Computed values

crystal, symmetry, theory, result
trigonal GaAl5N6, P31m, PET-MAD-S 1.6 (machine-learned potential), unit cell volume 126.9 Å³; number of atoms in the cell 12; volume per atom 10.57 Å³
monoclinic Mg2Ag3, P2/m, r2SCAN, unit cell volume 360.0 Å³; number of atoms in the cell 20; volume per atom 18.00 Å³
tetragonal Y2VAsO8, I-4m2, mBEEF, unit cell volume (24 atoms) 320.8 Å³; volume per atom 13.37 Å³
hexagonal La2AuGe3, P-6m2, r2SCAN, unit cell volume (Z = 1) 144.6 Å³; volume per atom 24.10 Å³
Na7Cu2Cl11, P-1, r2SCAN, unit cell volume 479.8 Å³; number of atoms in the cell 20; volume per atom 23.99 Å³
monoclinic LaSnO2Br, Cm, MACE-MPA-0 (machine-learned potential), unit cell volume (30 atoms) 633.9 Å³; volume per atom 21.13 Å³
orthorhombic CaMgV2O6, Cmcm, PBE+U, unit cell volume 434.4 Å³; number of formula units Z 4
trigonal GeSi3O8, P3, PBEsol, unit cell volume (12 atoms) 194.7 Å³; volume per atom 16.22 Å³
monoclinic SrV3NSe4, C2/m, r²SCAN+rVV10, unit cell volume (Z = 2) 361.4 Å³; volume per atom 20.08 Å³
trigonal Ti5NbC3, P31m, r²SCAN+SOC, unit cell volume (Z = 1) 120.0 Å³
triclinic BiGeRuO7, P1, r²SCAN+rVV10, unit cell volume 1034 Å³; number of formula units Z 8
monoclinic CsAgMnTe3, P21/m, r²SCAN+rVV10, unit cell volume (Z = 2) 379.3 Å³; volume per atom 31.61 Å³